Calculated properties

According to r²SCAN, TiTa [P4/mmm] has a mean Bader basin volume (Ti) of 13.5 Å³ and a mean Bader basin volume (Ta) of 21.9 Å³.
According to r²SCAN, Nb$_{3}$WMo [C2/m] has a mean Bader basin volume (Nb) of 15.6 Å³, a mean Bader basin volume (W) of 20.0 Å³ and a mean Bader basin volume (Mo) of 18.2 Å³.
According to r²SCAN, MgTi2O2(PO4)2 [P21/c] has a mean Bader basin volume (Mg) of 4.6 Å³, a mean Bader basin volume (Ti) of 7.1 Å³, a mean Bader basin volume (P) of 2.7 Å³ and a mean Bader basin volume (O) of 14.9 Å³.
According to r2SCAN+rVV10, Tl$_{2}$Cr$_{2}$SnSe$_{6}$ [C2/m] has a mean Bader basin volume (Tl) of 30.7 Å³, a mean Bader basin volume (Cr) of 10.8 Å³, a mean Bader basin volume (Sn) of 16.7 Å³ and a mean Bader basin volume (Se) of 29.8 Å³.
According to r2SCAN+rVV10, Ba$_{6}$As$_{3}$O$_{2}$ [I4/mmm] has a mean Bader basin volume (Ba) of 28.6 Å³, a mean Bader basin volume (As) of 48.2 Å³ and a mean Bader basin volume (O) of 17.6 Å³.
At the r2SCAN+rVV10 level, Sr$_{5}$Ge$_{2}$Te$_{2}$ [Cmce] shows a mean Bader basin volume (Sr) of 21.3 Å³, a mean Bader basin volume (Ge) of 42.3 Å³ and a mean Bader basin volume (Te) of 51.4 Å³.
According to r²SCAN, HgCdOSe [Pca21] has a mean Bader basin volume (Hg) of 24.0 Å³, a mean Bader basin volume (Cd) of 18.6 Å³, a mean Bader basin volume (O) of 14.2 Å³ and a mean Bader basin volume (Se) of 29.0 Å³.
At the r2SCAN+rVV10 level, Tl$_{3}$TmBi$_{2}$Se$_{6}$ [C2/m] shows a mean Bader basin volume (Tl) of 30.4 Å³, a mean Bader basin volume (Tm) of 15.6 Å³, a mean Bader basin volume (Bi) of 23.7 Å³ and a mean Bader basin volume (Se) of 32.2 Å³.
At the r2SCAN+rVV10 level, Ca$_{6}$P$_{2}$N [P2$_{1}$/c] shows a mean Bader basin volume (Ca) of 17.1 Å³, a mean Bader basin volume (P) of 42.8 Å³ and a mean Bader basin volume (N) of 20.6 Å³.
According to r2SCAN+rVV10, C$_{20}$H$_{15}$NS [P2$_{1}$] has a mean Bader basin volume (C) of 11.1 Å³, a mean Bader basin volume (H) of 6.4 Å³, a mean Bader basin volume (N) of 13.1 Å³ and a mean Bader basin volume (S) of 26.1 Å³.
At the r²SCAN level, U2Mo3Si4 [P21/c] shows a mean Bader basin volume (U) of 19.5 Å³, a mean Bader basin volume (Mo) of 16.1 Å³ and a mean Bader basin volume (Si) of 16.1 Å³.
According to r²SCAN, La$_{2}$IrCu [P2$_{1}$/m] has a mean Bader basin volume (La) of 23.4 Å³, a mean Bader basin volume (Ir) of 29.5 Å³ and a mean Bader basin volume (Cu) of 21.5 Å³.
According to r²SCAN, NaMnSb [P4/nmm] has a mean Bader basin volume (Na) of 10.5 Å³, a mean Bader basin volume (Mn) of 16.4 Å³ and a mean Bader basin volume (Sb) of 47.2 Å³.
At the r²SCAN level, BaPtZn [Pnma] shows a mean Bader basin volume (Ba) of 26.8 Å³, a mean Bader basin volume (Pt) of 31.4 Å³ and a mean Bader basin volume (Zn) of 18.3 Å³.
At the r²SCAN level, MgAg$_{6}$Zn$_{3}$ [P2$_{1}$/m] shows a mean Bader basin volume (Mg) of 6.2 Å³, a mean Bader basin volume (Ag) of 19.5 Å³ and a mean Bader basin volume (Zn) of 13.3 Å³.
At the r²SCAN level, Ti$_{2}$Co$_{21}$B$_{6}$ [Fm$\bar{3}$m] shows a mean Bader basin volume (Ti) of 9.1 Å³, a mean Bader basin volume (Co) of 10.5 Å³ and a mean Bader basin volume (B) of 7.4 Å³.